{"formula": "InGaF6", "sg": "Fm-3m", "xc": "HSE06", "remark": "or more", "HSE06 minimum direct CB1–CB2 splitting near the CBM [eV]": 3, "smallest HSE06 direct gap between the first and second conduction bands near the band edge (up to 5 eV) [eV]": 5.00}
{"formula": "strontium pyroantimonate weberite", "case": "carriers: electrons", "xc": "HSE06", "remark": "or more", "HSE06 minimum direct CB1–CB2 splitting near the CBM [eV]": 3}